Simulation summary

[HSE06] Au₅KS₄ (I4/m): volume of the unit cell = 582.0 Å³, number of atoms in the cell = 20, volume per atom = 29.10 Å³